Bi2S3 (P21/c) by rev-vdW-DF2 (remark: doubtful: it relaxed to a cell whose proportions differ from the given one's by over 8%) -> unit-cell volume 510.9 Å³, number of formula units Z 4